DFT results

Formula  Symmetry  Functional  Result
AgFHgSe  Pmma  r²SCAN  cell volume 172.9 Å³; number of formula units Z 2; volume per atom 21.61 Å³
C2Tc3  P63/mmc  r²SCAN  cell volume 106.7 Å³; number of formula units Z 2
O5Sr2Y2  P4/mmm  r²SCAN  cell volume 152.0 Å³; number of formula units Z 1; volume per atom 16.89 Å³
B11 AgTi  P4/nmm  PET-OMATPES (a learned potential that was trained on r²SCAN), at its own relaxed structure and not DFT's  cell volume 68.60 Å³; number of formula units Z 2
antifluorite disodium selenide  -  AM05  cell volume 316.8 Å³; number of formula units Z 4
Ba3NiO4  R-3  HSE  cell volume (hexagonal axes, 48 atoms) 885.6 Å³; volume per atom 18.45 Å³
Al2Ge2Tm  P-3m1  r²SCAN  cell volume 100.8 Å³; number of atoms in the cell 5
SrPb2Te3  P-3m1  r²SCAN  cell volume 216.1 Å³; number of formula units Z 1
WC-type niobium mononitride  -  MS2  cell volume (Z = 1) 21.46 Å³; volume per atom 10.73 Å³
La2N2Sn3Y4  I-4m2  SevenNet-0 (machine-learned potential)  cell volume (22 atoms) 588.7 Å³
Sn2Ti  I4/mmm  r²SCAN  cell volume 126.1 Å³; number of atoms in the cell 6
AuNSr2  Cmcm  PET-MAD-S 1.6 (machine-learned potential)  cell volume 376.4 Å³; number of formula units Z 4; volume per atom 23.52 Å³